HSE06+D3 predicts that C4H5N3O2 in P1 has a cell volume (14 atoms) of 133.9 Å³.
MACE-MPA-0 (machine-learned potential) gives the zirconium vanadium carbide ZrV2C2 in Immm a cell volume of 122.7 Å³ and a number of atoms in the cell of 10.
r2SCAN+U gives BiCrO3 in Fd-3m a cell volume (Z = 16) of 992.8 Å³ and a volume per atom of 12.41 Å³.
DFT (r2SCAN) gives the yttrium cobalt gallium germanide YCoGa3Ge in I4mm a cell volume of 413.5 Å³ and a number of formula units Z of 4.
TM gives the hafnium niobium nitride HfNbN2 in Pmm2 a cell volume of 45.10 Å³ and a number of formula units Z of 1.
DFT-PBEsol predicts that the titanium silicide TiSi in Cmmm has a cell volume of 56.43 Å³, a number of formula units Z of 2 and a volume per atom of 14.11 Å³.
CHGNet 0.3.0+D3(BJ) (machine-learned potential) predicts that the gallium antimonide GaSb has a cell volume (Z = 4) of 226.5 Å³ and a volume per atom of 28.31 Å³.
hybrid DFT (HSE06) gives Sr7NiRh8Te8O48 in P1 a cell volume of 1003 Å³, a number of atoms in the cell of 72 and a volume per atom of 13.93 Å³.
DFT (r2SCAN) gives L12 Fe3Al a cell volume (Z = 1) of 48.36 Å³.
DFT (r2SCAN) predicts that the strontium tantalum niobium oxide Sr2TaNb4O9 in P4/mmm has a cell volume of 207.4 Å³ and a number of atoms in the cell of 16.
DFT (r2SCAN) predicts that TlLaSe2 in R-3m has a cell volume (hexagonal axes) of 388.8 Å³ and a number of atoms in the cell of 12.
DFT (r2SCAN) predicts that K9Se in P-3m1 has a cell volume of 686.2 Å³ and a number of formula units Z of 1.
DFT-PBE gives the lanthanum gold oxide LaAuO in P4/nmm a cell volume (Z = 2) of 126.0 Å³ and a volume per atom of 21.00 Å³.
PET-MAD-S 1.6 (machine-learned potential) gives the yttrium scandium arsenide YScAs2 in P4/mmm a cell volume of 91.05 Å³ and a number of formula units Z of 1.
MACE-MPA-0 (machine-learned potential) predicts that the gadolinium gallium aluminum oxide GdGa2AlO6 in R3 has a cell volume (hexagonal axes) of 319.9 Å³ and a number of formula units Z of 3.
DFT-PBEsol predicts that Nb2W2CN3 in Pm has a cell volume (Z = 1) of 83.28 Å³ and a volume per atom of 10.41 Å³.
r2SCAN+U gives the titanium vanadium oxide TiV2O7 in P1 a cell volume (30 atoms) of 358.5 Å³ and a volume per atom of 11.95 Å³.
DFT (LDA) predicts that the indium aluminum gallium oxide InAlGa2O6 in R3 has a cell volume (hexagonal axes) of 296.6 Å³ and a number of atoms in the cell of 30.
DFT (r2SCAN) predicts that intermetallic YTa3Ru2 in P4/mmm has a cell volume (Z = 1) of 106.3 Å³.
r2SCAN+rVV10 predicts that Si2O3Cl2 in R-3 has a cell volume (hexagonal axes) of 2616 Å³ and a number of formula units Z of 18.
DFT-PBE gives Sn2Ge5Pb in P3m1 a cell volume of 238.7 Å³ and a number of formula units Z of 1.
PET-OMAD-S (machine-learned potential) gives GeSi5 in C2/m a cell volume (24 atoms) of 490.2 Å³.
DFT (r2SCAN) gives Bi3Ir8Sb5Se6S2 in R3 a cell volume (hexagonal axes, 72 atoms) of 1456 Å³.
SOGGA gives γ′-TiCo3 a cell volume of 44.19 Å³ and a number of formula units Z of 1.